First-principles data

1. Ba2InO6Ta in Fm-3m, Ta(In): HSE06 transition level ε(2+/+) measured from the VBM 4.65 eV, transition level ε(2+/+) measured down from the CBM 1.23 eV, transition level ε(+/0) measured from the VBM 4.82 eV, transition level ε(+/0) measured down from the CBM 1.06 eV, transition level ε(0/-) measured from the VBM 4.91 eV, transition level ε(0/-) measured down from the CBM 0.97 eV
2. MgZrN2 in I41/amd, Al on Mg's site: r2SCAN with HSE06 band edges transition level ε(+/0) measured from the VBM 1.59 eV, transition level ε(+/0) measured down from the CBM 0.00 eV
3. Ba2Si in Pnma, V(Si): DD-RSH-CAM (remark: further charges may be stable) transition level ε(2+/+) measured from the VBM 0.17 eV, transition level ε(2+/+) measured down from the CBM 0.01 eV, transition level ε(+/0) measured from the VBM 0.18 eV, transition level ε(+/0) measured down from the CBM 0.00 eV
4. shcherbinaite (O5V2), Co(V): r2SCAN+rVV10 with HSE06 band edges (remark: further charges may be stable) transition level ε(0/-) measured from the VBM 2.09 eV, transition level ε(0/-) measured down from the CBM 1.18 eV
5. Zn2SnSiP4 in I-4, Li on Zn's site, site 2c at 0 0.5 0.25: DD-RSH-CAM transition level ε(0/-) measured from the VBM 0.04 eV, transition level ε(0/-) measured down from the CBM 1.99 eV
6. FOSm in R-3m, O(i): r2SCAN with HSE06 band edges (remark: 4f levels left out) transition level ε(2+/+) measured from the VBM 0.79 eV, transition level ε(2+/+) measured down from the CBM 5.45 eV, transition level ε(+/0) measured from the VBM 0.95 eV, transition level ε(+/0) measured down from the CBM 5.29 eV, transition level ε(0/-) measured from the VBM 2.39 eV, transition level ε(0/-) measured down from the CBM 3.85 eV
7. 4H-CSi, S(C)-Mg(Si): r²SCAN transition level ε(+/0) measured from the VBM 0.15 eV
8. CuDy3GeSe7 in P63, Zr(Dy): r2SCAN with HSE06 band edges (remark: further charges may be stable; 4f levels left out) transition level ε(+/0) measured from the VBM 1.62 eV, transition level ε(+/0) measured down from the CBM 0.42 eV
9. C3N6Y2 in C2/m, N(i): r2SCAN with HSE06 band edges (remark: further charges may be stable) transition level ε(-/3-) measured from the VBM 2.95 eV, transition level ε(-/3-) measured down from the CBM 0.62 eV
10. anatase (O2Ti), Pd(i): HSE06 (remark: further charges may be stable) transition level ε(4+/2+) measured from the VBM 1.36 eV, transition level ε(4+/2+) measured down from the CBM 2.30 eV, transition level ε(2+/+) measured from the VBM 3.04 eV, transition level ε(2+/+) measured down from the CBM 0.62 eV, transition level ε(+/0) measured from the VBM 3.53 eV, transition level ε(+/0) measured down from the CBM 0.14 eV
11. tetragonal perovskite HfO3Sr, O(i): r2SCAN with HSE06 band edges (remark: further charges may be stable; The perfect crystal gains by a distortion that a defect or a carrier set off in another calculation, so it is probably unstable at 0 K, and these numbers are for the undistorted form) transition level ε(0/2-) measured from the VBM 2.48 eV, transition level ε(0/2-) measured down from the CBM 3.24 eV
12. As2Mg in I4122, V(As): DD-RSH-CAM transition level ε(+/-) measured from the VBM 1.21 eV, transition level ε(+/-) measured down from the CBM 0.38 eV